DFT results

Task: estimate the RPA+ on HSE06's orbitals result for Mo_i migration in monoclinic HfO2 (q = +2, unpaired electrons: 2) (remark: this method missed its lab check).
Answer: diffusion barrier along [1 0 1] 3.02 eV

Task: estimate the DFT-r2SCAN result for MoZnMg2O6 in R3.
Answer: wavenumber ν̃ of the most intense IR line 712 cm^-1, IR intensity of the most intense mode 2053 km/mol, sum of IR intensities 8366 km/mol and highest polar LO phonon frequency 844 cm^-1